DFT results

r2SCAN+rVV10 gives europium-151 Mössbauer spectra of Rb2EuBr5 (Pnma, orthorhombic) an isomer shift (IS) at the Eu site relative to EuF3 of -2.9 mm/s. DFT (r2SCAN) predicts that europium-151 Mössbauer spectra of Li3Eu2NbN4 (C2/c, monoclinic) has an isomer shift (IS) at the Eu site relative to EuF3 of -10.3 mm/s, a nuclear quadrupole coupling constant of europium of 28.45 mm/s, a europium electric field gradient (Vzz) of 22.6 ×10²¹ V/m² and a europium electric field gradient (EFG) asymmetry parameter of 0.53. DFT (r2SCAN) predicts that europium-151 Mössbauer spectra of Cs2EuV4O12 (P4/mmm, tetragonal) has an isomer shift (IS) at the Eu site relative to EuF3 of -8.8 mm/s.